Simulation summary

optB88-vdW+SOC run on Al2 Ga1 Mn6 Si3 (Immm, orthorhombic) (remark: another spin order may be lower) finished: net magnetic moment = 11.48 μB per formula unit